Simulation summary

rhombohedral Au1 Ba2 N1 in R3m; GGA-PBEsol; lowest zone-center optical phonon frequency (negative if imaginary) 54.68 cm^-1
rhombohedral Hf1 In2 Mg1 O6 in R3; r²SCAN; lowest zone-center optical phonon frequency (negative if imaginary) 124.7 cm^-1
monoclinic C3 In2 N6 in C2/m, -1.5% uniaxial strain along [100]; r²SCAN; lowest zone-center optical phonon frequency (negative if imaginary) 91.78 cm^-1
bromellite (beryllium oxide), +2% biaxial strain in the (10-10) plane, other dimensions held; r²SCAN; lowest zone-center optical phonon frequency (negative if imaginary) 333.4 cm^-1; orientationally averaged electronic relative permittivity εr,∞ 2.958; static refractive index n(0) averaged over directions 1.720 [experimental value: unstrained BeO (hexagonal, P63mc): refractive index 1.72 (at 589 nm); unstrained BeO (wurtzite, P63mc): electronic permittivity 2.95]
trigonal S1 Se1 Te4 Zr3 in P3m1, -2% biaxial strain in the (0001) plane; rVV10; lowest zone-center optical phonon frequency (negative if imaginary) 19.33 cm^-1
tetragonal Al1 Ba3 F1 O4 in I4/mcm; r²SCAN; lowest zone-center optical phonon frequency (negative if imaginary) 35.60 cm^-1; orientationally averaged electronic relative permittivity εr,∞ 3.499; static refractive index n(0) averaged over directions 1.871; birefringence Δn (ne − no) -0.013
NiAu5In4 in C2/m; GGA-PBEsol; lowest zone-center optical phonon frequency (negative if imaginary) 33.71 cm^-1
rhombohedral Ga1 N2 Ti1 in R3m; PET-OMat-S (machine-learned potential); lowest zone-center optical phonon frequency (negative if imaginary) 88.98 cm^-1